Calculated properties

| crystal | space group | functional | result |
|---|---|---|---|
| C₃Ge₁₂Si | R3m, no. 160 | PET-MAD-S 1.6 (machine-learned potential) | cell volume (hexagonal axes, 48 atoms) 876.4 Å³; volume per atom 18.26 Å³ |
| L12 Pd3Fe | Pm-3m | PBE | cell volume 58.78 Å³; number of formula units Z 1 |
| SnZnAg₂S₃ | Ima2, no. 46 | r²SCAN+rVV10 | cell volume 587.7 Å³; number of atoms in the cell 28; volume per atom 20.99 Å³ |
| Sc₂GeTe | I4̄2d, no. 122 | PET-OMat-S (machine-learned potential) | cell volume 519.2 Å³; number of atoms in the cell 16 |
| Nb2Mo5Co | Pmmm | r²SCAN | cell volume (8 atoms) 125.3 Å³; volume per atom 15.66 Å³ |
| Mo₂WSTe₅ | Cm, no. 8 | r²SCAN+rVV10 | cell volume 446.3 Å³; number of atoms in the cell 18 |
| CaSi2 | Fddd | PBEsol | cell volume 484.9 Å³; number of formula units Z 8 |
| KBr2 | C2/m | PET-OMat-S (machine-learned potential) | cell volume 517.8 Å³; number of formula units Z 4 |
| BiRbS₂ | R3̄m, no. 166 | LDA | cell volume (hexagonal axes, Z = 3) 330.6 Å³ |
| AcTeF | P6₃/mmc, no. 194 | r²SCAN+rVV10 | cell volume 157.3 Å³; number of atoms in the cell 6 |
| Zn₂Ni₂La₄BC | I4/mmm, no. 139 | HSEsol+SOC | cell volume (20 atoms) 423.7 Å³ |
| ZrNi2SiGe | I4mm | PET-OMat-S (machine-learned potential) | cell volume (Z = 6) 429.8 Å³ |